DFT results

* BaLaZn2Sb2 in P-3m1: PBEsol electrical resistivity at 300 K 87 μΩ-cm
* ErCu3O2(SeO3)2Cl in Pmmn, #59: r²SCAN shifted to the HSE06 gap (remark: 4f levels left out) direct absorption edge (α = 1 μm⁻¹) 3.76 eV, calculated E_onset − Eg 0.42 eV, direct absorption edge (α = 10 μm⁻¹) 3.90 eV, direct absorption coefficient at 589 nm 0.00 per μm, limiting efficiency of a 0.5-micrometre-thick solar cell based on the direct absorption spectrum 0.5 %
* Ag6UF12 in R-3, #148: r2SCAN DOS at EF with SOC 0.37 per eV per atom
* MoPd5Cu4 in P4/mmm, #123: r2SCAN calculated electronic band gap 0.0 eV
* YSc3Zn2 in Pmc21, #26: r2SCAN mean Bader atomic volume of yttrium 18.6 Å3, mean Bader atomic volume of scandium 14.6 Å3, mean Bader atomic volume of zinc 34.6 Å3
* TaNi4Ga in C2/m, #12: r2SCAN V/N 12 Å³ per atom
* tetragonal HfH2(101)/triclinic CaGe2O5(100): r²SCAN+rVV10 (remark: this method failed a lab check: work of separation) work per unit area to separate the interface into two free surfaces 1.70 J/m2
* melt-quenched amorphous Al2O3-SiO2-Y2O3 (40 mol% SiO2 and 20 mol% Y2O3, balance Al2O3): r2SCAN (remark: a learned potential made the glass) energy of formation -3.254 eV per atom